crystal  space group  functional  cell volume V (Z = 1) [Å³]
FeCoNi2  P4/mmm  DFT (LDA)  40.77